DFT results

When tetragonal MgNi (P4/mmm, No. 123) is calculated with LDA, the min. optical phonon freq. at Γ (imag. as negative) is 282.7 cm⁻¹. We ran r²SCAN on rhombohedral GaAl4N2As3 (R3m, No. 160) (+1.5% biaxial strain parallel to (0001), zero out-of-plane strain) and found that its min. optical phonon freq. at Γ (imag. as negative) is 52.46 cm⁻¹.